Q: What does r2SCAN meta-GGA give for β1-Cu3Al?
A: The difference in %R between polarizations (λ = 555 nm) is 0 points.